{"formula": "Al2ZnW", "sg": "I-4m2", "xc": "LDA+SOC", "unit-cell volume (8 atoms) [Å³]": 112.2}
{"formula": "Au2ThGe2", "sg": "P4/nmm", "xc": "r2SCAN", "volume of the conventional unit cell [Å³]": 206.0, "number of formula units Z": 2}
{"formula": "Ta8Sc3Tl2C4S14", "sg": "P-3", "xc": "r2SCAN", "conventional cell volume (31 atoms) [Å³]": 688.8, "volume per atom [Å³]": 22.22}
{"formula": "Zn2Mg3O5", "sg": "Immm", "xc": "LDA", "volume of the unit cell [Å³]": 187.0, "number of formula units Z": 2}
{"formula": "TlAlF4 (thallium tetrafluoroaluminate)", "sg": "I4/mcm", "xc": "r2SCAN", "unit-cell volume (24 atoms) [Å³]": 329.8}
{"formula": "Ti2Al2BaO8", "sg": "P-3", "xc": "PBEsol", "unit-cell volume (13 atoms) [Å³]": 210.5, "volume per atom [Å³]": 16.19}
{"formula": "Cd2STe", "sg": "R-3m", "xc": "PET-OMAD-S (machine-learned potential)", "unit cell volume (hexagonal axes, 24 atoms) [Å³]": 555.9}
{"formula": "NiTa7", "sg": "Pm-3", "xc": "PBE", "cell volume V [Å³]": 141.2, "number of formula units Z": 1}
{"formula": "Cu3IrMg2", "sg": "R-3m", "xc": "SevenNet-0 (machine-learned potential)", "unit-cell volume (hexagonal axes) [Å³]": 268.1, "number of atoms in the cell": 18, "volume per atom [Å³]": 14.89}
{"formula": "Au9PdMn2", "sg": "P4/mmm", "xc": "r2SCAN", "volume of the unit cell [Å³]": 203.9, "number of atoms in the cell": 12}
{"formula": "EuIr2P2", "sg": "P3221", "xc": "r2SCAN", "volume of the conventional unit cell (15 atoms) [Å³]": 273.4}
{"formula": "delafossite copper(I) aluminate", "sg": "R-3m", "xc": "r2SCAN", "volume of the conventional unit cell (hexagonal axes) [Å³]": 118.8, "number of formula units Z": 3}